Computed values

* Mg<sub>3</sub>ZnGa [C2/m]: DFT (r2SCAN) width of hyperbolic range 0.00 eV, mean interband ε2 from 800 to 2500 nm 43
* Ca2MgPt3Ga4 [P-4m2]: DFT (r2SCAN) width of hyperbolic range 0.00 eV, mean interband ε2 from 800 to 2500 nm 41
* Sc<sub>4</sub>Ag [I4/mmm]: DFT (r2SCAN) width of hyperbolic range 0.00 eV, mean interband ε2 from 800 to 2500 nm 29
* Sr3Mn2O5Cl2 [I4/mmm]: r2SCAN+U width of hyperbolic range 0.38 eV, mean interband ε2 from 800 to 2500 nm 2.9
* Y<sub>3</sub>Mg<sub>3</sub>IrPtCu [P-6]: DFT (r2SCAN) width of hyperbolic range 0.00 eV, mean interband ε2 from 800 to 2500 nm 42
* InSn<sub>5</sub> [Cmmm]: DFT (r2SCAN) width of hyperbolic range 0.00 eV, mean interband ε2 from 800 to 2500 nm 47
* TiNb<sub>3</sub>V<sub>8</sub> [P3m1]: DFT (r2SCAN) width of hyperbolic range 0.00 eV, mean interband ε2 from 800 to 2500 nm 54
* BaCu<sub>3</sub> [Pmmn]: DFT (r2SCAN) width of hyperbolic range 0.00 eV, mean interband ε2 from 800 to 2500 nm 34
* LaPt<sub>3</sub>Sn [I4mm]: DFT (r2SCAN) width of hyperbolic range 0.00 eV, mean interband ε2 from 800 to 2500 nm 36
* V<sub>5</sub>Mo<sub>2</sub>Al [I4/mmm]: DFT (r2SCAN) width of hyperbolic range 0.00 eV, mean interband ε2 from 800 to 2500 nm 56
* Y<sub>3</sub>Rh<sub>2</sub>Ga<sub>4</sub> [C2/m]: DFT (r2SCAN) width of hyperbolic range 0.00 eV, mean interband ε2 from 800 to 2500 nm 39
* LaScPd<sub>2</sub> [P4/mmm]: DFT (r2SCAN) width of hyperbolic range 0.00 eV, mean interband ε2 from 800 to 2500 nm 22
* Y5SnS5 [C2/m]: r2SCAN+rVV10 width of hyperbolic range 0.00 eV, mean interband ε2 from 800 to 2500 nm 3.5
* SrAg<sub>9</sub>Zn<sub>3</sub> [C2/m]: DFT (r2SCAN) width of hyperbolic range 0.00 eV, mean interband ε2 from 800 to 2500 nm 41
* LaFe2Si [R-3m]: DFT (r2SCAN) width of hyperbolic range 0.29 eV, mean interband ε2 from 800 to 2500 nm 25
* Zr<sub>2</sub>PdAl<sub>3</sub> [R-3m]: DFT (r2SCAN) width of hyperbolic range 0.00 eV, mean interband ε2 from 800 to 2500 nm 35